Simulation summary

ScTi2Co3 in P4/mmm | r2SCAN+DMFT at 600 K with a fixed double counting | percentage of magnetic-ion-derived states at the poorer edge of the DMFT gap Eg, reported as 0 if Eg is zero or set by a wide band 0.00 %
Fe6CoRhPt in P-3m1, double counting: fixed, bands: r2scan, kelvin: 600 | r2SCAN+DMFT at 600 K with a fixed double counting | percentage of magnetic-ion-derived states at the poorer edge of the DMFT gap Eg, reported as 0 if Eg is zero or set by a wide band 0.00 % | average long-lived magnetic moment of the Fe atoms from DMFT 2.38 μ_B
Ti7Co3Zn2C7 in P4/mmm, double counting: fixed, bands: pbesol, kelvin: 600 | PBEsol+DMFT at 600 K with a fixed double counting | percentage of magnetic-ion-derived states at the poorer edge of the DMFT gap Eg, reported as 0 if Eg is zero or set by a wide band 0.00 %
Ti3IrN in Imma | PBEsol+DMFT at 600 K with a fixed double counting | percentage of magnetic-ion-derived states at the poorer edge of the DMFT gap Eg, reported as 0 if Eg is zero or set by a wide band 0.00 %
MnBe3 in I4/mmm, double counting: fixed, bands: pbesol, kelvin: 300 | PBEsol+DMFT at 300 K with a fixed double counting | percentage of magnetic-ion-derived states at the poorer edge of the DMFT gap Eg, reported as 0 if Eg is zero or set by a wide band 0.00 %
Pd3Ge in I4/mcm | r2SCAN+DMFT at 600 K with a fixed double counting | percentage of magnetic-ion-derived states at the poorer edge of the DMFT gap Eg, reported as 0 if Eg is zero or set by a wide band 0.00 %
YFe3Al9 in C2/m, j: 0.4, double counting: fixed, bands: pbesol, kelvin: 600 | PBEsol+DMFT at 600 K with J = 0.4 eV and a fixed double counting | percentage of magnetic-ion-derived states at the poorer edge of the DMFT gap Eg, reported as 0 if Eg is zero or set by a wide band 0.00 %
Na4MnO4 in Fmm2 | PBEsol+DMFT at 600 K | percentage of magnetic-ion-derived states at the poorer edge of the DMFT gap Eg, reported as 0 if Eg is zero or set by a wide band 56 %
LiMg2NiO4 in C2/m, double counting: following, bands: r2scan, kelvin: 600 | r2SCAN+DMFT at 600 K | percentage of magnetic-ion-derived states at the poorer edge of the DMFT gap Eg, reported as 0 if Eg is zero or set by a wide band 49 %
Magnéli phase tetravanadium heptoxide, double counting: fixed, bands: pbesol, kelvin: 600 | PBEsol+DMFT at 600 K with a fixed double counting | percentage of magnetic-ion-derived states at the poorer edge of the DMFT gap Eg, reported as 0 if Eg is zero or set by a wide band 0.00 %
LuMnAl2 in Cmcm, double counting: fixed, bands: pbesol, kelvin: 600 | PBEsol+DMFT at 600 K with a fixed double counting | percentage of magnetic-ion-derived states at the poorer edge of the DMFT gap Eg, reported as 0 if Eg is zero or set by a wide band 0.00 %
TaMo2O6 in P4_2nm | r2SCAN+DMFT at 600 K | percentage of magnetic-ion-derived states at the poorer edge of the DMFT gap Eg, reported as 0 if Eg is zero or set by a wide band 62 %
Ni2MnGa in I4/mmm | PBEsol+DMFT at 600 K with a fixed double counting | percentage of magnetic-ion-derived states at the poorer edge of the DMFT gap Eg, reported as 0 if Eg is zero or set by a wide band 0.00 %
Co2Pd5PbSeS in I4mm, double counting: fixed, bands: pbesol, kelvin: 600 | PBEsol+DMFT at 600 K with a fixed double counting | percentage of magnetic-ion-derived states at the poorer edge of the DMFT gap Eg, reported as 0 if Eg is zero or set by a wide band 0.00 %
NbMnC2 in R-3m, double counting: fixed, bands: pbesol, kelvin: 600 | PBEsol+DMFT at 600 K with a fixed double counting | percentage of magnetic-ion-derived states at the poorer edge of the DMFT gap Eg, reported as 0 if Eg is zero or set by a wide band 0.00 %
LuScVFe3 in P6_3mc, double counting: fixed, bands: pbesol, kelvin: 600 | PBEsol+DMFT at 600 K with a fixed double counting | percentage of magnetic-ion-derived states at the poorer edge of the DMFT gap Eg, reported as 0 if Eg is zero or set by a wide band 0.00 %
Ca2RhIrO6 in C2/m, double counting: fixed, bands: r2scan, kelvin: 600 | r2SCAN+DMFT at 600 K with a fixed double counting | percentage of magnetic-ion-derived states at the poorer edge of the DMFT gap Eg, reported as 0 if Eg is zero or set by a wide band 0.00 %
Cu7In6TiO14 in R-3, double counting: following, bands: pbesol, kelvin: 600 | PBEsol+DMFT at 600 K | percentage of magnetic-ion-derived states at the poorer edge of the DMFT gap Eg, reported as 0 if Eg is zero or set by a wide band 0.00 %
Mo4Fe4GeSi3 in Pmn2_1, double counting: fixed, bands: r2scan, kelvin: 600 | r2SCAN+DMFT at 600 K with a fixed double counting | percentage of magnetic-ion-derived states at the poorer edge of the DMFT gap Eg, reported as 0 if Eg is zero or set by a wide band 0.00 %
Mn2FeSn3 in Cmmm | PBEsol+DMFT at 600 K with a fixed double counting | percentage of magnetic-ion-derived states at the poorer edge of the DMFT gap Eg, reported as 0 if Eg is zero or set by a wide band 0.00 % | average long-lived magnetic moment of the Mn atoms from DMFT 2.88 μ_B
WFe2Be in Fm-3m, double counting: fixed, bands: r2scan, kelvin: 600 | r2SCAN+DMFT at 600 K with a fixed double counting | percentage of magnetic-ion-derived states at the poorer edge of the DMFT gap Eg, reported as 0 if Eg is zero or set by a wide band 0.00 %
CrNb5O6 in P4/mmm, double counting: following, bands: r2scan, kelvin: 600 | r2SCAN+DMFT at 600 K | percentage of magnetic-ion-derived states at the poorer edge of the DMFT gap Eg, reported as 0 if Eg is zero or set by a wide band 0.00 %
Co2B (dicobalt boride) in I4/mcm | r2SCAN+DMFT at 600 K with a fixed double counting | percentage of magnetic-ion-derived states at the poorer edge of the DMFT gap Eg, reported as 0 if Eg is zero or set by a wide band 0.00 %
LiFeGa2 in Fm-3m, double counting: fixed, bands: r2scan, kelvin: 600 | r2SCAN+DMFT at 600 K with a fixed double counting | percentage of magnetic-ion-derived states at the poorer edge of the DMFT gap Eg, reported as 0 if Eg is zero or set by a wide band 0.00 %